orthorhombic lanthanum orthoferrite [Pnma, orthorhombic]
functional: r2SCAN+U
effective mass of electrons: 12.00 m_0

C6H2B2Cl2O4 [P-1]
functional: rVV10
remark: doubtful
effective mass of electrons: 2.24 m_0

Ag3Mn(PO4)2 [P-1, triclinic]
functional: r2SCAN+U
effective mass of electrons: 13.00 m_0

CaMnF4 [C2/c, monoclinic]
functional: r2SCAN+U
effective mass of electrons: 0.56 m_0

Rb2TlBi [P21/m, monoclinic]
functional: r2SCAN+rVV10
effective mass of electrons: 0.19 m_0

CaPtH4 [Immm, orthorhombic]
functional: PBEsol
effective mass of electrons: 0.22 m_0

BaSn2S4 [Pnma, orthorhombic]
functional: r2SCAN+rVV10
effective mass of electrons: 0.85 m_0

Mg3Ta2O8 [Cmce, orthorhombic]
functional: r²SCAN
effective mass of electrons: 0.51 m_0

Cd2SSe [P3m1, trigonal]
functional: PBEsol
effective mass of electrons: 0.08 m_0

SrSnSe2 [R-3m]
functional: r2SCAN+rVV10, without spin-orbit coupling
effective mass of electrons: 0.27 m_0

YMnO4 [I41/amd, tetragonal]
functional: r2SCAN+U
effective mass of electrons: 4.50 m_0

magnesium zirconate [P4mm, tetragonal]
functional: WC
effective mass of electrons: 0.45 m_0

C19H13BrO3S [P-1, triclinic]
functional: r2SCAN+rVV10
effective mass of electrons: 3.00 m_0

RbLaO2 [R-3m, rhombohedral]
functional: HSE06
effective mass of electrons: 0.63 m_0

NaAgSiF6 [P312, trigonal]
functional: r²SCAN
effective mass of electrons: 0.66 m_0

C14H11ClN2O4S [P21]
functional: r2SCAN+rVV10
effective mass of electrons: 3.00 m_0

Ba2PbV6O18 [C222, orthorhombic]
functional: vdW-DF2
effective mass of electrons: 2.85 m_0

C10H8CdClN3O2 [P-1, triclinic]
functional: r2SCAN+rVV10
effective mass of electrons: 3.20 m_0

C2H2Cl2Cu2N3 [Pnna, orthorhombic]
functional: r2SCAN+rVV10
effective mass of electrons: 6.10 m_0

BaCuBSe3 [C2/m, monoclinic]
functional: r2SCAN+rVV10
effective mass of electrons: 0.47 m_0

Fr2Zn3F8 [C2/m]
functional: r²SCAN
effective mass of electrons: 0.44 m_0

Sb8Se3S9 [P-1, triclinic]
functional: r2SCAN+rVV10
effective mass of electrons: 0.44 m_0

BaBi2Mo4O16 [C2/c, monoclinic]
functional: r²SCAN
effective mass of electrons: 2.90 m_0

Ba2Ta2O7 [Imma]
functional: r²SCAN
effective mass of electrons: 0.76 m_0